BaMg2Sn in No. 63 was studied in DFT-r2SCAN, where its E_f equals -0.44 eV/atom.
Within MS0, Cd2ScGe in No. 123 is found to have an E_f of -0.36 eV/atom.